HfNb2TiO8 (#47); PBEsol; cell volume V 138.7 Å³; number of formula units Z 1; volume per atom 11.56 Å³
bcc iron; optB88-vdW; cell volume V 22.42 Å³; number of atoms in the cell 2